First-principles data

We ran HISS on WMoRu3Ag3 (Amm2) (lattice fixed to that of WMoRu3Ir3) and found that its calculated band gap E_g is 0.00 eV.